Compound & Symmetry & Case & Functional & Remark & Result \\
\hline
NaYSSe & R3m & +3% shear strain between [0001] and [1-100] & hybrid DFT (HSE06) & - & calculated band gap 2.88 eV \\
CsLaCdTe3 & Cmcm & - & r2SCAN+rVV10 & - & mean on site force constant (Cs) 23 N/m; mean on site force constant (La) 92 N/m; mean on site force constant (Cd) 74 N/m; mean on site force constant (Te) 75 N/m \\
Ag4In5Ga & C2/m & - & DFT (r2SCAN) & - & plasma frequency 6.50 eV; rms Fermi velocity 10.1 ×10⁵ m/s; resistivity times mean free path 12.4 ×10⁻¹⁶ Ω m²; lowest plasma frequency 6.17 eV; highest plasma frequency 6.90 eV; resistivity times mean free path along best axis 11.2 ×10⁻¹⁶ Ω m² \\
Zn2PbSe4 & I-42m & - & SevenNet-0 (machine-learned potential) & - & shear modulus (Hill average) 10.22 GPa; Young's modulus (Hill average) 27.87 GPa; elastic constant C11 41.72 GPa; elastic constant C12 27.90 GPa; elastic constant C13 30.72 GPa; elastic constant C33 44.51 GPa \\
HfNi9Si2 & P4/mmm & neutral Hf-on-Si antisite, 48-atom cell, from the pure elements & DFT (PBEsol) & - & formation energy 0.40 eV \\
KY(CN2)2 & Pbcn & - & DFT (r2SCAN) & - & mean electron effective mass 1.60 m_e \\
Ca2LaSbN & P4/mmm & - & DFT (r2SCAN) & - & field gradient Vzz (N) -2.91 ×10²¹ V/m²; field gradient's asymmetry (N) 0.00; quadrupole coupling size (N) 1.44 MHz; highest NQR line (N) 1.08 MHz \\
Au3Cu & Pm-3m & - & optB86b-vdW & without LO-TO splitting & highest zone-center phonon frequency 161 cm-1 \\
Sr2TeF2 & I4/mmm & Sr self-interstitial & DD-RSH-CAM & further charges may be stable & transition level above valence band (+2/+1) 2.31 eV; transition level below conduction band (+2/+1) 1.58 eV; transition level above valence band (+1/0) 3.69 eV; transition level below conduction band (+1/0) 0.20 eV \\
Ni2CrTi3(PO4)6 & R3 & at 300 K & r2SCAN+U & - & frequency below which heat is carried (50%) 60 cm-1; frequency below which heat is carried (90%) 185 cm-1 \\
CdS1−xSex (x = 0.125)/Hg0.6875Zn0.3125S0.6875Te0.3125, coherently strained to (001)-oriented InP & - & - & HSE06+SOC & - & electron barrier from the first layer into the second -0.451 eV; calculated first layer's gap 1.969 eV \\
AgCrTeO6 & Cc & at 300 K & DFT (r2SCAN) & - & cubic forces at classical thermal displacements percent of harmonic 15; four phonon percent of heat carrying phonons scattering 6; tunnelling percent of conductivity 4 \\
Mn6AlSi & P4/mmm & - & DFT (r2SCAN) & - & site moments (Al) 0.06 μB; site moments (Si) -0.04 μB \\
Y3In2Al & P4/mmm & - & DFT (r2SCAN) & - & nearest neighbours (Y–Al) 3.15 Å; nearest neighbours (Y–In) 3.24 Å \\
CaZn3O4 & Cm & interstitial O, in the growth that favours it most & r2SCAN with HSE06 band edges & further charges may be stable & formation energy with Fermi level in mid gap 1.72 eV \\
Ca3Sc2(SeO3)6 & R-3c & - & DFT (r2SCAN) & without LO-TO splitting & highest zone-center phonon frequency 867 cm-1 \\
CsYMnSe3 & Cmcm & - & r2SCAN+rVV10 shifted to the HSE06 gap & - & onset of direct absorption at 1 per μm 3.17 eV; calculated onset above band gap 0.18 eV; onset of direct absorption at 10 per μm 3.27 eV; direct absorption at 589 nm 0.00 per μm; efficiency of an ideal solar cell 0.5 μm thick by direct absorption 3.1 % \\
Ti4RuIr3 & Fmmm & - & DFT (r2SCAN) & - & bulk modulus 238 GPa \\
ScHfZnAl & P4mm & - & DFT (r2SCAN) & - & magnetisation 0.022 T; spin polarisation at Fermi level 25 % \\
Sc4Pd5Zn & P4/mmm & - & DFT (r2SCAN) & - & plasma frequency 5.22 eV; rms Fermi velocity 5.92 ×10⁵ m/s; resistivity times mean free path 11.2 ×10⁻¹⁶ Ω m²; lowest plasma frequency 4.27 eV; highest plasma frequency 5.64 eV; resistivity times mean free path along best axis 10.1 ×10⁻¹⁶ Ω m² \\
MoRe2Te4 & P1 & - & r2SCAN+rVV10 & - & energy above hull 8 meV/atom; cohesive energy 4.79 eV/atom; density 9.23 g/cm³; formation energy with spin-orbit coupling -0.187 eV/atom \\
Ta2AgB3 & P-3m1 & - & r2SCAN+rVV10 & - & bulk modulus 221 GPa \\
RbCrCl3 & C2/c & - & r2SCAN+U+rVV10 shifted to the HSE06 gap & - & refractive index at 589 nm (along b) 1.72; refractive index at 589 nm (at 25° from a) 1.72; refractive index at 589 nm (at 22° from c) 1.77 \\
4H-SiC & P63mc & S on C's site next to a vacancy of Si & hybrid DFT (HSE06) & S_C–v_Si can rearrange into a lower defect & net spin moment (charge -1) 1 μB; net spin moment (charge -2) 0 μB \\
Sc2O3 & - & Sc migration by the vacancy mechanism, bixbyite, charge -3 & RPA+ on HSE06's orbitals & not checked against measurements & migration barrier (one hop, over the second shortest distance, 3.26 Å) 2.85 eV \\
RbPaSeS2 & P4/mmm & - & r2SCAN+rVV10 shifted to the HSE06 gap & - & refractive index at long wavelengths 2.68; electronic permittivity 7.19; refractive index at 589 nm 3.58; birefringence at long wavelengths 0.117; birefringence at 589 nm 0.264; onset of direct absorption at 1 per μm 1.88 eV \\
Ag2CdP8 & P21/c & - & r2SCAN+rVV10 & - & bulk modulus 72 GPa \\
MoRuAu & I4mm & - & PET-OMAD-S (machine-learned potential) & - & lowest optical phonon at the zone centre (negative if imaginary) 138.2 cm⁻¹ \\
YAgAl3 & I-4m2 & - & DFT (r2SCAN) & - & shear modulus 50.4 GPa; Young's modulus 126 GPa; Poisson ratio 0.25; density 4.71 g/cm³; hydrostatic bulk modulus 84.3 GPa; universal anisotropy index 0.09 \\
K3Cr3TaSe8 & R-3m & - & r2SCAN+rVV10 & - & magnetisation 0.32 T; spin polarisation at Fermi level 100 % \\
La8P3Se5 & R-3m & - & r2SCAN+rVV10 & - & calculated band gap 0.00 eV \\
RbCrP2SeS6 & C2 & - & r2SCAN+rVV10 & - & distance to the next valence band of its spin 0.05 eV \\